DFT results

At the PBEsol level, FeO (space group P63/mmc) (spins up-up-down) (remark: doubtful) shows a total energy with respect to the ferromagnetically initialised state of 89.10 meV per Fe atom.